Simulation summary

r²SCAN run on hexagonal PtScSn (space group P6̄2c, no. 190) finished: imaginary part of the interband dielectric function averaged over 800–2500 nm = 21.5, average 700–1350 nm optical absorption per particle volume for a small spherical nanoparticle in water = 3.26 μm² per μm³, average 400–700 nm optical absorption per particle volume for a small spherical nanoparticle in water = 11.6 μm² per μm³
r²SCAN run on orthorhombic Ge₄Pr₂Zn (space group Pnma, no. 62) finished: imaginary part of the interband dielectric function averaged over 800–2500 nm = 41.0, average 700–1350 nm optical absorption per particle volume for a small spherical nanoparticle in water = 4.1 μm² per μm³, average 400–700 nm optical absorption per particle volume for a small spherical nanoparticle in water = 13.0 μm² per μm³
r²SCAN run on trigonal Cu₂DyP₂ (space group P3̄m1, no. 164) finished: imaginary part of the interband dielectric function averaged over 800–2500 nm = 8.0, average 700–1350 nm optical absorption per particle volume for a small spherical nanoparticle in water = 14.3 μm² per μm³, average 400–700 nm optical absorption per particle volume for a small spherical nanoparticle in water = 16.7 μm² per μm³
r²SCAN run on cubic CN₇Ta₈ (space group Fm3̄m, no. 225) finished: imaginary part of the interband dielectric function averaged over 800–2500 nm = 71.7, average 700–1350 nm optical absorption per particle volume for a small spherical nanoparticle in water = 0.89 μm² per μm³, average 400–700 nm optical absorption per particle volume for a small spherical nanoparticle in water = 11.2 μm² per μm³
r²SCAN run on A15 AuZr₃ finished: imaginary part of the interband dielectric function averaged over 800–2500 nm = 49.8, average 700–1350 nm optical absorption per particle volume for a small spherical nanoparticle in water = 3.1 μm² per μm³, average 400–700 nm optical absorption per particle volume for a small spherical nanoparticle in water = 15.4 μm² per μm³